Computed values

* Pd3 Sn4 in No. 12: r2SCAN volume of the conventional unit cell (14 atoms) 288.3 Å³
* Mo1 S1 Se7 W2 Zr1 in No. 6: rev-vdW-DF2 cell volume (12 atoms) 254.1 Å³
* Co1 Ni3 Si8 in No. 221: PET-OMat-S (machine-learned potential) cell volume 157.2 Å³, number of formula units Z 1, volume per atom 13.10 Å³
* Co2IrO4 in Pmn21: r²SCAN+U unit cell volume 789.6 Å³, number of atoms in the cell 70
* Ta2RuCN2 in Pm: r2SCAN unit cell volume (6 atoms) 69.12 Å³
* W3Au5 in Im-3m: LDA volume of the unit cell 260.5 Å³, number of formula units Z 2
* Co1 Fe2 Ni1 in No. 123: PBEsol cell volume 131.9 Å³, number of atoms in the cell 12
* VNb2CN2 in I4mm: PBE unit-cell volume 124.9 Å³, number of atoms in the cell 12
* K1 Na2 Sb1 Se4 in No. 121: r²SCAN+rVV10 unit cell volume 484.6 Å³, number of formula units Z 2
* Hf1 Se4 Zr1 in No. 10: r²SCAN+rVV10 conventional cell volume 152.7 Å³, number of formula units Z 1
* Nb2 Ni1 in No. 140: SevenNet-0 (machine-learned potential) volume of the unit cell (12 atoms) 190.7 Å³
* Al2 O6 Zn3 in No. 160: PBEsol conventional cell volume (hexagonal axes) 345.5 Å³, number of atoms in the cell 33
* Gd2 Ge2 Mg1 in No. 127: PBE cell volume 231.9 Å³, number of formula units Z 2
* As2 Na4 Zn1 in No. 166: PBEsol unit cell volume (hexagonal axes, 21 atoms) 557.2 Å³
* Co1 Sn1 Zn1 in No. 40: MACE-MPA-0 (machine-learned potential) volume of the unit cell (12 atoms) 207.5 Å³
* Au2 S3 Si1 in No. 36: rVV10 cell volume 557.0 Å³, number of formula units Z 4, volume per atom 23.21 Å³
* Nb3Au in Pm-3n: r2SCAN volume of the conventional unit cell 142.1 Å³, number of formula units Z 2, volume per atom 17.76 Å³
* Ta2NbMo3Co15Pt3 in P1: PBEsol volume of the conventional unit cell (24 atoms) 289.0 Å³
* InSn in Pm-3m: PBE+D3 unit-cell volume (Z = 1) 54.53 Å³
* As4 Ga3 In3 Sb2 in No. 8: PET-MAD-S 1.6+D3(BJ) (machine-learned potential) cell volume (24 atoms) 651.2 Å³, volume per atom 27.13 Å³
* Cd1 Ni4 O8 Zn1 in No. 119: CHGNet 0.3.0 (machine-learned potential) conventional cell volume (28 atoms) 307.9 Å³
* Hg1 Li2 Si1 Te4 in No. 121: HSE06 cell volume (Z = 2) 485.6 Å³
* nickel orthosilicate spinel: optB88-vdW unit cell volume 531.4 Å³, number of formula units Z 8
* Ag3 Mg4 Tl1 in No. 229: r2SCAN volume of the conventional unit cell (16 atoms) 306.3 Å³, volume per atom 19.14 Å³